Calculated properties

Calculations on MoO8S2 (space group P-1) with r2SCAN+U+rVV10 yield a mean Bader basin volume V_Bader of Mo of 11.8 Å³, a mean Bader basin volume V_Bader of S of 3.6 Å³ and a mean Bader basin volume V_Bader of O of 15.1 Å³.
Calculations on O15Ru4Sr5 (space group P-3c1) with r²SCAN yield a mean Bader basin volume V_Bader of Sr of 15.6 Å³, a mean Bader basin volume V_Bader of Ru of 9.8 Å³ and a mean Bader basin volume V_Bader of O of 12.2 Å³.
With r²SCAN, we obtain for Mg16SnZn12 (space group Cm) a mean Bader basin volume V_Bader of Mg of 7.8 Å³, a mean Bader basin volume V_Bader of Zn of 30.7 Å³ and a mean Bader basin volume V_Bader of Sn of 39.0 Å³.
With r²SCAN, we obtain for CoGaHf4 (space group I422) a mean Bader basin volume V_Bader of Hf of 18.3 Å³, a mean Bader basin volume V_Bader of Co of 18.8 Å³ and a mean Bader basin volume V_Bader of Ga of 20.3 Å³.
With r²SCAN, we obtain for Ti3Pt2Zn (space group Pmma) a mean Bader basin volume V_Bader of Ti of 10.4 Å³, a mean Bader basin volume V_Bader of Pt of 22.2 Å³ and a mean Bader basin volume V_Bader of Zn of 16.4 Å³.
With r²SCAN, we obtain for VRu2Pd (space group P4/mmm) a mean Bader basin volume V_Bader of V of 9.3 Å³, a mean Bader basin volume V_Bader of Ru of 15.1 Å³ and a mean Bader basin volume V_Bader of Pd of 15.0 Å³.
Calculations on BaPd2Sr4 (space group Ima2) with r²SCAN yield a mean Bader basin volume V_Bader of Ba of 44.0 Å³, a mean Bader basin volume V_Bader of Sr of 35.2 Å³ and a mean Bader basin volume V_Bader of Pd of 52.1 Å³.
Calculations on CaLaCuGaO5 (space group Cm) with r2SCAN+U yield a mean Bader basin volume V_Bader of Ca of 12.2 Å³, a mean Bader basin volume V_Bader of La of 18.0 Å³, a mean Bader basin volume V_Bader of Cu of 8.6 Å³, a mean Bader basin volume V_Bader of Ga of 9.2 Å³ and a mean Bader basin volume V_Bader of O of 13.9 Å³.
Calculations on C12H13N5O2S (space group P-1) with r2SCAN+rVV10 yield a mean Bader basin volume V_Bader of C of 8.9 Å³, a mean Bader basin volume V_Bader of H of 5.8 Å³, a mean Bader basin volume V_Bader of O of 15.5 Å³, a mean Bader basin volume V_Bader of N of 14.0 Å³ and a mean Bader basin volume V_Bader of S of 31.8 Å³.
With r²SCAN, we obtain for BaPd3Ag9 (space group C2/m) a mean Bader basin volume V_Bader of Ba of 24.6 Å³, a mean Bader basin volume V_Bader of Pd of 18.2 Å³ and a mean Bader basin volume V_Bader of Ag of 18.6 Å³.
Calculations on BaCr4Sb2O12 (space group I4/m) with r2SCAN+U yield a mean Bader basin volume V_Bader of Ba of 26.0 Å³, a mean Bader basin volume V_Bader of Cr of 7.7 Å³, a mean Bader basin volume V_Bader of Sb of 9.0 Å³ and a mean Bader basin volume V_Bader of O of 12.9 Å³.
With r²SCAN, we obtain for Cr3Rh3S8 (space group P-1) a mean Bader basin volume V_Bader of Cr of 9.6 Å³, a mean Bader basin volume V_Bader of Rh of 14.1 Å³ and a mean Bader basin volume V_Bader of S of 19.8 Å³.
Calculations on Bi2GeO5 (space group Cm) with r²SCAN yield a mean Bader basin volume V_Bader of Bi of 21.8 Å³, a mean Bader basin volume V_Bader of Ge of 7.2 Å³ and a mean Bader basin volume V_Bader of O of 15.4 Å³.
With r2SCAN+rVV10, we obtain for ordered YSb0.8As0.2 (space group I4/mmm) a mean Bader basin volume V_Bader of Y of 16.6 Å³, a mean Bader basin volume V_Bader of Sb of 41.4 Å³ and a mean Bader basin volume V_Bader of As of 37.1 Å³.
With r²SCAN, we obtain for Au2C2NbTi3 (space group P3m1) a mean Bader basin volume V_Bader of Ti of 9.3 Å³, a mean Bader basin volume V_Bader of Nb of 13.2 Å³, a mean Bader basin volume V_Bader of Au of 23.3 Å³ and a mean Bader basin volume V_Bader of C of 12.6 Å³.
With r²SCAN, we obtain for GaRh2Y5 (space group I4/mcm) a mean Bader basin volume V_Bader of Y of 18.7 Å³, a mean Bader basin volume V_Bader of Rh of 31.3 Å³ and a mean Bader basin volume V_Bader of Ga of 38.8 Å³.
With r2SCAN+rVV10, we obtain for BrClFNp (space group R3m) a mean Bader basin volume V_Bader of Np of 19.4 Å³, a mean Bader basin volume V_Bader of Br of 36.1 Å³, a mean Bader basin volume V_Bader of Cl of 30.7 Å³ and a mean Bader basin volume V_Bader of F of 11.3 Å³.
Calculations on Ge3Pd2RuSc3 (space group Amm2) with r²SCAN yield a mean Bader basin volume V_Bader of Sc of 10.9 Å³, a mean Bader basin volume V_Bader of Ru of 20.1 Å³, a mean Bader basin volume V_Bader of Pd of 20.1 Å³ and a mean Bader basin volume V_Bader of Ge of 19.5 Å³.
Calculations on BaSr3Co4O12 (space group P1) with r2SCAN+U yield a mean Bader basin volume V_Bader of Ba of 21.8 Å³, a mean Bader basin volume V_Bader of Sr of 16.7 Å³, a mean Bader basin volume V_Bader of Co of 6.6 Å³ and a mean Bader basin volume V_Bader of O of 12.7 Å³.
With r²SCAN, we obtain for BaCm2F8 (space group C2/m) a mean Bader basin volume V_Bader of Ba of 23.3 Å³, a mean Bader volume per curium atom of 16.4 Å³ and a mean Bader basin volume V_Bader of F of 13.9 Å³.
Calculations on LiCuO2 (space group C2/m) with r²SCAN yield a mean Bader basin volume V_Bader of Li of 3.0 Å³, a mean Bader basin volume V_Bader of Cu of 9.0 Å³ and a mean Bader basin volume V_Bader of O of 12.6 Å³.
Calculations on HfN4YZr2 (space group R3m) with r²SCAN yield a mean Bader basin volume V_Bader of Y of 12.7 Å³, a mean Bader basin volume V_Bader of Hf of 11.1 Å³, a mean Bader basin volume V_Bader of Zr of 11.6 Å³ and a mean Bader basin volume V_Bader of N of 13.2 Å³.
Calculations on FeLiO7P2 (space group C2) with r2SCAN+U yield a mean Bader basin volume V_Bader of Li of 3.5 Å³, a mean Bader basin volume V_Bader of Fe of 7.5 Å³, a mean Bader basin volume V_Bader of P of 2.7 Å³ and a mean Bader basin volume V_Bader of O of 14.3 Å³.
With r2SCAN+rVV10, we obtain for CdSnSbAs (space group I212121) a mean Bader basin volume V_Bader of Cd of 24.9 Å³, a mean Bader basin volume V_Bader of Sn of 27.9 Å³, a mean Bader basin volume V_Bader of Sb of 38.8 Å³ and a mean Bader basin volume V_Bader of As of 32.6 Å³.
With r²SCAN, we obtain for CuGe6Tb2 (space group Amm2) a mean Bader basin volume V_Bader of Tb of 17.3 Å³, a mean Bader basin volume V_Bader of Cu of 13.9 Å³ and a mean Bader basin volume V_Bader of Ge of 21.1 Å³.
Calculations on AgFe2I8Tl (space group C2/m) with r2SCAN+U+rVV10 yield a mean Bader basin volume V_Bader of Tl of 34.6 Å³, a mean Bader basin volume V_Bader of Ag of 20.4 Å³, a mean Bader basin volume V_Bader of Fe of 14.4 Å³ and a mean Bader basin volume V_Bader of I of 47.6 Å³.
With r2SCAN+U, we obtain for Ba2CaCo8O14Y (space group P1) a mean Bader basin volume V_Bader of Ba of 24.6 Å³, a mean Bader basin volume V_Bader of Ca of 11.7 Å³, a mean Bader basin volume V_Bader of Y of 12.4 Å³, a mean Bader basin volume V_Bader of Co of 10.4 Å³ and a mean Bader basin volume V_Bader of O of 14.1 Å³.
With r2SCAN+rVV10, we obtain for Cs3S3Sc (space group C2/m) a mean Bader basin volume V_Bader of Cs of 40.2 Å³, a mean Bader basin volume V_Bader of Sc of 11.7 Å³ and a mean Bader basin volume V_Bader of S of 41.0 Å³.
With r2SCAN+rVV10, we obtain for ClNa3 (space group P4/mmm) a mean Bader basin volume V_Bader of Na of 26.9 Å³ and a mean Bader basin volume V_Bader of Cl of 35.3 Å³.
With r2SCAN+U, we obtain for Na2O6PuY (space group R3) a mean Bader basin volume V_Bader of Na of 8.7 Å³, a mean Bader basin volume V_Bader of Y of 12.5 Å³, a mean Bader basin volume V_Bader of Pu of 13.0 Å³ and a mean Bader basin volume V_Bader of O of 15.8 Å³.
With r²SCAN, we obtain for Ba3Sr2Au4 (space group C2/m) a mean Bader basin volume V_Bader of Ba of 31.9 Å³, a mean Bader basin volume V_Bader of Sr of 33.5 Å³ and a mean Bader basin volume V_Bader of Au of 47.3 Å³.
With r²SCAN, we obtain for CaGe3Ru (space group I4mm) a mean Bader basin volume V_Bader of Ca of 14.1 Å³, a mean Bader basin volume V_Bader of Ru of 21.7 Å³ and a mean Bader basin volume V_Bader of Ge of 20.5 Å³.